Calculations on Nd2Co2SiC in Immm with r2SCAN yield a CIELAB lightness L* of 77, a CIE a* of -3, a b* coordinate in CIELAB colour space of 8 and a chroma in the CIE L*a*b* colour space of 9.

Calculations on CrS2 in Fd-3m with r2SCAN yield a CIELAB lightness L* of 58, a CIE a* of 2, a b* coordinate in CIELAB colour space of -14 and a chroma in the CIE L*a*b* colour space of 15.